Simulation summary

Within LDA, orthorhombic Hf3VO8 (C222) is found to have a cell volume (24 atoms) of 305.3 Å³ and a volume per atom of 12.72 Å³.

monoclinic Hf4NbMoC6 (C2/m) was studied in GGA-PBEsol, where its cell volume equals 278.5 Å³, its number of formula units Z equals 2 and its volume per atom equals 11.60 Å³.

monoclinic Bi6Fe2Ti3O18 (Cm) was studied in PBE+U, where its cell volume equals 790.5 Å³ and its number of formula units Z equals 2.

tetragonal KFeSe2 (I-42d) was studied in r2SCAN+rVV10, where its cell volume (16 atoms) equals 446.7 Å³.

rhombohedral Hf2Ti3C5 (R-3m) was studied in PET-MAD-S 1.6 (machine-learned potential), where its cell volume (hexagonal axes) equals 334.6 Å³ and its number of atoms in the cell equals 30.

Within SevenNet-0 (machine-learned potential), rhombohedral Ca2Pd3Ga (R-3m) is found to have a cell volume (hexagonal axes) of 345.3 Å³ and a number of atoms in the cell of 18.

monoclinic KMg6(P3O10)(P2O7)2 (P2_1/m) was studied in r²SCAN, where its cell volume equals 846.6 Å³ and its number of atoms in the cell equals 76.

monoclinic Hf2SSe3 (C2/m) was studied in rVV10, where its cell volume equals 603.5 Å³, its number of formula units Z equals 4 and its volume per atom equals 25.15 Å³.